Calculated properties

Y3RhPt2In2Sn (Amm2, #38) by r²SCAN -> minimum Rh–Sn interatomic distance 2.69 Å, minimum Rh–In interatomic distance 2.76 Å, minimum Pt–Sn interatomic distance 2.88 Å, minimum Y–Pt interatomic distance 3.00 Å
CoPt3 (I4/mmm) by r²SCAN -> minimum Co–Pt interatomic distance 2.73 Å, NN Pt–Pt separation 2.73 Å